Simulation summary

RPBE predicts that GaLi2Ni (F-43m) (compare: mixture) has a GGA-RPBE energy gap of 0.00 eV.